DFT results

Q: What does LAK give for inverse spinel NiFe2O4 (space group Imma)?
A: The magnetic moment is 2.00 μB/formula unit.

Task: estimate the GGA-PBEsol result for PtNi3 (space group Pmmm).
Answer: magnetic moment 2.32 μB/formula unit

Q: What does r²SCAN give for TiCoZn (space group P4mm)?
A: The magnetic moment is 0.4 μB/formula unit.

Q: What does r2SCAN+U give for Li3Cr2VO6 (space group C2/m)?
A: The magnetic moment is 0.00 μB/formula unit.

Q: What does DFT-LDA give for ReVS4 (space group P-3m1)?
A: The magnetic moment is 0.21 μB/formula unit.

Q: What does r²SCAN give for FeGe2 (space group C2/m)?
A: The magnetic moment is 0.00 μB/formula unit.

Q: What does r²SCAN give for Ba4FeZnN2 (space group P4/mmm) (remark: the magnetic order is undecided)?
A: The magnetic moment is 2.86 μB/formula unit.

Task: estimate the r²SCAN result for Na2Ca6N3 (space group R-3m).
Answer: magnetic moment 0.00 μB/formula unit

Task: estimate the r2SCAN+rVV10 result for Ba5BiO7 (space group C2/m).
Answer: magnetic moment 0.00 μB/formula unit

Task: estimate the r²SCAN result for Li5MnCo4O10 (space group C2/m) (remark: another spin order may be lower).
Answer: magnetic moment 4.0 μB/formula unit

Task: estimate the r²SCAN result for PtGaO4 (space group Cmmm) (remark: the magnetic order is undecided).
Answer: magnetic moment 0.00 μB/formula unit

Q: What does GGA-PBEsol give for YCo4Ni (space group Cmmm) (remark: another spin order may be lower)?
A: The magnetic moment is 6.06 μB/formula unit.

Task: estimate the r²SCAN result for Cu6Ga4S9 (space group Cm).
Answer: magnetic moment 0.00 μB/formula unit

Task: estimate the HSE result for Li14MnCuO9 (space group P3) (remark: another spin order may be lower).
Answer: magnetic moment 6.00 μB/formula unit

Q: What does r2SCAN+rVV10 give for NiSnO2(OH)2 (space group P21)?
A: The magnetic moment is 0.00 μB/formula unit.

Q: What does PBE+U give for LiFeMnO4 (space group Imma)?
A: The magnetic moment is 2.00 μB/formula unit.

Q: What does GGA-PBEsol give for PuCu2Si2 (space group I4/mmm) (remark: not the ground state)?
A: The magnetic moment is 5.07 μB/formula unit.

Task: estimate the r²SCAN result for RbPtAs (space group P2_1/c).
Answer: magnetic moment 0.00 μB/formula unit

Q: What does WC give for hexagonal FeGe (remark: other calculations of this phase find no net moment)?
A: The magnetic moment is 1.39 μB/formula unit.

Task: estimate the r2SCAN+rVV10 result for MgAl2SiN4 (space group Pmn21).
Answer: magnetic moment 0.00 μB/formula unit

Q: What does r2SCAN+rVV10 give for LaBiSnS5 (space group Pnma)?
A: The magnetic moment is 0.00 μB/formula unit.

Task: estimate the r²SCAN result for Sc2O3 (space group R-3c).
Answer: magnetic moment 0.00 μB/formula unit

Q: What does r²SCAN give for Cu3AsSe3S (space group Cm)?
A: The magnetic moment is 0.00 μB/formula unit.

Q: What does MS2 give for Pb2CoWO6 (space group C2/m) (remark: other calculations of this phase find no net moment)?
A: The magnetic moment is 3.0 μB/formula unit.